{"formula": "MoReS4", "sg": "P-6m2", "xc": "revTPSS", "reflectance at 589 nm [%]": 37.46, "refractive index at 589 nm": 3.987, "extinction coefficient at 589 nm": 0.793, "refractive index at 193 nm": 1.746, "extinction coefficient at 193 nm": 2.362}
{"formula": "YAgO3", "sg": "R-3c", "xc": "r²SCAN", "remark": "doubtful: two programs disagree under PBEsol", "reflectance at 589 nm [%]": 14.94, "extinction coefficient at 589 nm": 0.881}